Computed values

## tetragonal CaIrSn in #129
r²SCAN+rVV10 results
absorptive part ε2 of the interband dielectric function averaged from 800 to 2500 nm: 14

## Mn2FePt in I-4m2
r2SCAN results
absorptive part ε2 of the interband dielectric function averaged from 800 to 2500 nm: 25

## YRuGeSi in P21/m
r2SCAN results
absorptive part ε2 of the interband dielectric function averaged from 800 to 2500 nm: 20

## PdPt9Zn2 in P4/mmm
r2SCAN results
absorptive part ε2 of the interband dielectric function averaged from 800 to 2500 nm: 74

## hexagonal MnFe6Ga in #187
r2SCAN results
absorptive part ε2 of the interband dielectric function averaged from 800 to 2500 nm: 44

## hexagonal Ti5BSb3 in #193
r2SCAN results
absorptive part ε2 of the interband dielectric function averaged from 800 to 2500 nm: 39

## tetragonal LaNiPdSbAs in #129
r2SCAN results
absorptive part ε2 of the interband dielectric function averaged from 800 to 2500 nm: 32

## tetragonal Ti4RhIr in #123
r2SCAN results
absorptive part ε2 of the interband dielectric function averaged from 800 to 2500 nm: 41

## La6CoRuSn2 in I4/mmm
r2SCAN results
absorptive part ε2 of the interband dielectric function averaged from 800 to 2500 nm: 26

## Nb3Ga2 in P4/mbm
r2SCAN results
absorptive part ε2 of the interband dielectric function averaged from 800 to 2500 nm: 33

## HfZnGa in P-6m2
r2SCAN results
absorptive part ε2 of the interband dielectric function averaged from 800 to 2500 nm: 21

## tetragonal HfTi4Rh5 in #123
r2SCAN results
absorptive part ε2 of the interband dielectric function averaged from 800 to 2500 nm: 34

## monoclinic Er2Al3Si2 in #12
r2SCAN results
absorptive part ε2 of the interband dielectric function averaged from 800 to 2500 nm: 32

## orthorhombic WPd3 in #59
r2SCAN results
absorptive part ε2 of the interband dielectric function averaged from 800 to 2500 nm: 34

## tetragonal Sr4AlSb4 in #137
r²SCAN+rVV10 results
absorptive part ε2 of the interband dielectric function averaged from 800 to 2500 nm: 5.3

## orthorhombic SrYNi2Si4 in #38
r2SCAN results
absorptive part ε2 of the interband dielectric function averaged from 800 to 2500 nm: 22

## orthorhombic NbWIr2 in #47
r2SCAN results
absorptive part ε2 of the interband dielectric function averaged from 800 to 2500 nm: 14

## monoclinic Sr5Al2Sn5 in #12
r2SCAN results
absorptive part ε2 of the interband dielectric function averaged from 800 to 2500 nm: 20

## trigonal Hf6C in #162
r2SCAN results
absorptive part ε2 of the interband dielectric function averaged from 800 to 2500 nm: 33

## ScNi2Cu in P4/mmm
r2SCAN results
absorptive part ε2 of the interband dielectric function averaged from 800 to 2500 nm: 32

## tetragonal VNi2Pt in #119
r2SCAN results
absorptive part ε2 of the interband dielectric function averaged from 800 to 2500 nm: 44

## Nb8Ni2PdSb4 in I-42m
r2SCAN results
absorptive part ε2 of the interband dielectric function averaged from 800 to 2500 nm: 44

## tetragonal TaNi5Zn2 in #139
r2SCAN results
absorptive part ε2 of the interband dielectric function averaged from 800 to 2500 nm: 34

## Li8Pr7Ge10 in Cmmm
r2SCAN results
absorptive part ε2 of the interband dielectric function averaged from 800 to 2500 nm: 20